Calculated properties

Calculations on tetragonal zinc nickel oxide ZnNi₂O₄ [No. 88] with r2SCAN+U yield an absolute difference between majority- and minority-spin VBM energies of 1.07 eV and an energy of the other spin channel's band edge above the conduction band minimum of 1.53 eV. Calculations on triclinic yttrium iron iodide Y₆FeI₁₀ [No. 2] with r2SCAN+rVV10 yield an absolute difference between majority- and minority-spin VBM energies of 0.36 eV and an energy of the other spin channel's band edge above the conduction band minimum of 0.58 eV. Calculations on Cr2PaTiO8 [I-4m2] with r2SCAN+U yield an absolute difference between majority- and minority-spin VBM energies of 1.39 eV and an energy of the other spin channel's band edge above the conduction band minimum of 0.42 eV. With r2SCAN meta-GGA, we obtain for triclinic RhGeF₆ [No. 2] an absolute difference between majority- and minority-spin VBM energies of 0.12 eV and an energy of the other spin channel's band edge above the conduction band minimum of 0.54 eV. With r2SCAN+rVV10, we obtain for orthorhombic potassium europium magnesium antimonide K₂EuMgSb₂ [No. 26] an absolute difference between majority- and minority-spin VBM energies of 0.96 eV and an energy of the other spin channel's band edge above the conduction band minimum of 0.06 eV. With r2SCAN meta-GGA, we obtain for triclinic potassium lithium tin fluoride KLi₂SnF₈ [No. 2] an absolute difference between majority- and minority-spin VBM energies of 0.35 eV and an energy of the other spin channel's band edge above the conduction band minimum of 3.56 eV. With r2SCAN+U, we obtain for triclinic NiV₂(PO₄)₃ [No. 2] an absolute difference between majority- and minority-spin VBM energies of 1.86 eV and an energy of the other spin channel's band edge above the conduction band minimum of 1.05 eV. With r2SCAN+rVV10, we obtain for K3Sc3NpTe8 [R-3m] an absolute difference between majority- and minority-spin VBM energies of 0.23 eV and an energy of the other spin channel's band edge above the conduction band minimum of 0.70 eV.